DFT results

Au$_2$Y$_3$ [Cmmm, no. 65]; PET-OMAD-S (machine-learned potential); cell volume V 255.1 Å³; number of formula units Z 2
AgPdY$_2$ [Fm$\bar{3}$m, no. 225]; HSEsol; unit-cell volume 351.9 Å³; number of atoms in the cell 16
SnMnSi$_2$O$_6$ [C2/c, no. 15]; r²SCAN+U; cell volume (40 atoms) 491.6 Å³; volume per atom 12.29 Å³
InCuPt$_2$ [P4/mmm, no. 123]; r2SCAN; cell volume V (4 atoms) 61.40 Å³
SnSiO$_4$ [Fmmm, no. 69]; rigid-ion Morse (force field); unit cell volume 1118 Å³; number of formula units Z 8
magnesium phosphide [Pn$\bar{3}$m, no. 224]; PET-OMAD-S+D3(BJ) (machine-learned potential); unit cell volume (10 atoms) 205.6 Å³; volume per atom 20.56 Å³
InGa$_2$Al$_3$As$_4$Bi$_2$ [Cm, no. 8]; HSE06; unit-cell volume 637.1 Å³; number of formula units Z 2; volume per atom 26.55 Å³
Si$_2$BP [Pna2$_1$, no. 33]; HSE06; unit cell volume 241.6 Å³; number of formula units Z 4
In$_2$PdSr$_2$ [C2/m, no. 12]; PET-MAD-S 1.6 (machine-learned potential); unit cell volume 594.1 Å³; number of atoms in the cell 20; volume per atom 29.70 Å³
Li$_4$NF [R$\bar{3}$m, no. 166]; HSE06; unit cell volume (hexagonal axes, Z = 3) 177.5 Å³
MnTa$_5$ [P4/mmm, no. 123]; MS-PBEl; volume of the conventional unit cell 99.25 Å³; number of atoms in the cell 6
orthorhombic tridymite (silica) [C222$_1$, no. 20]; PBE+D3(BJ); cell volume 351.0 Å³; number of atoms in the cell 24
hafnium carbide [P6$_3$mc, no. 186]; PET-MAD-S 1.6 (machine-learned potential); volume of the conventional unit cell 118.6 Å³; number of formula units Z 4
Al$_2$PtRu$_2$Ti [Cmmm, no. 65]; HSE06; unit-cell volume (12 atoms) 165.3 Å³; volume per atom 13.77 Å³
ZrTiCN [R3m, no. 160]; SCAN; conventional cell volume (hexagonal axes, Z = 3) 134.1 Å³
Cs5SiBiAs2 [Pnma]; r2SCAN; cell volume (Z = 4) 1576 Å³